Calculated properties

Na4Ce3NdS8 (space group R-3m) by r²SCAN => total magnetic moment without the Nd 4f contribution 1 μB per formula unit, magnetization excluding the Nd 4f moments 0.029 T